First-principles data

TiCu5Ag3 (Imm2)
functional: PET-OMat-S (machine-learned potential)
cell volume V: 260.1 Å³
number of formula units Z: 2

cobalt(III) oxide (Co2O3) (Fddd)
functional: r²SCAN+U
cell volume V (Z = 16): 734.4 Å³